Simulation summary

With PBEsol+DMFT, we obtain for Ti3SbO2 [P-3m1] (at 3 GPa) a coefficient of the T-linear term in the electronic heat capacity of 17.988 mJ/(mol K²). With r2SCAN meta-GGA, we obtain for Ca1 Pd1 Sn2 [#63] a formation energy relative to the convex hull of 0.0 meV atom⁻¹, a cohesive energy Ec of 3.86 eV/atom, an electronic density of states at the Fermi level N(EF) of 0.31 per eV per atom, a bare electronic specific heat coefficient γ of 2.92 mJ/(mol K²), a ρ_calc of 6.86 g cm⁻³ and an energy of formation including the spin-orbit interaction of -0.683 eV/atom. Calculations on Au1 Nb3 Sn1 [#11] with r2SCAN meta-GGA yield a formation energy relative to the convex hull of 95 meV atom⁻¹, a cohesive energy Ec of 5.31 eV/atom, an electronic density of states at the Fermi level N(EF) of 0.54 per eV per atom, a bare electronic specific heat coefficient γ of 6.30 mJ/(mol K²), a ρ_calc of 10.67 g cm⁻³ and an energy of formation including the spin-orbit interaction of -0.133 eV/atom. Calculations on glassy La0.69Hf0.18Si0.13O1.66 with r²SCAN+rVV10 (remark: a learned potential made the glass) yield a vibrational entropy at 300 K of 2.85 k_B per atom and a zero point energy EZP of 59.8 meV atom⁻¹. With r2SCAN meta-GGA, we obtain for half-Heusler NbCoGe a phonon entropy at 50 K of 3.0 J/(mol K), a phonon entropy at 100 K of 17.7 J/(mol K), a phonon entropy at 200 K of 51.9 J/(mol K), a phonon entropy at 298 K of 77.7 J/(mol K), a phonon entropy at 600 K of 127.2 J/(mol K) and a phonon entropy at 1000 K of 165.0 J/(mol K). Calculations on Ba2CuO3 [Immm] (+1% uniaxial strain along [001], other dimensions held) with PBEsol+DMFT yield a coefficient of the T-linear term in the electronic heat capacity of 2.022 mJ/(mol K²). With r2SCAN meta-GGA, we obtain for Li7 N4 V1 [#137] a phonon entropy at 50 K of 2 J/(mol K), a phonon entropy at 100 K of 19 J/(mol K), a phonon entropy at 200 K of 80 J/(mol K), a phonon entropy at 298 K of 150 J/(mol K), a phonon entropy at 600 K of 318 J/(mol K) and a phonon entropy at 1000 K of 461 J/(mol K). Calculations on Co2 Si2 W1 [#139] with PBEsol+DMFT yield a coefficient of the T-linear term in the electronic heat capacity of 9.970 mJ/(mol K²). Calculations on Co1 Ru1 Y1 [#74] with r2SCAN meta-GGA yield a formation energy relative to the convex hull of 7 meV atom⁻¹, a cohesive energy Ec of 5.28 eV/atom, an electronic density of states at the Fermi level N(EF) of 0.56 per eV per atom, a bare electronic specific heat coefficient γ of 3.96 mJ/(mol K²) and a ρ_calc of 8.22 g cm⁻³. When TiO2 (rutile, P42/mnm) is measured, the heat capacity is 55.1 J/(mol K). Calculations on baddeleyite-type TiO2 with r2SCAN meta-GGA yield a Cv(50 K) of 3.0 J/(mol K), a Cv(100 K) of 14.7 J/(mol K), a Cv(200 K) of 39.3 J/(mol K), a Cv(298 K) of 53.4 J/(mol K), a Cv(600 K) of 68.1 J/(mol K) and a Cv(1000 K) of 72.3 J/(mol K). With PBEsol+DMFT, we obtain for Co1 Ir4 [#87] a coefficient of the T-linear term in the electronic heat capacity of 19.050 mJ/(mol K²). With PET-OMAD-S (machine-learned potential), we obtain for In1 Ir1 Mg1 Ti1 [#216] a lowest zone-centre optic mode frequency (negative when imaginary) of 138.7 1/cm, a directionally averaged linear coefficient of thermal expansion (CTE) at room temperature of 11.71 ×10⁻⁶ K⁻¹, a Grüneisen constant γ at room temperature of 2.160, a heat capacity at constant pressure (300 K) of 94.44 J/(mol K) and an entropy at 298.15 K of 131.92 J/(mol K).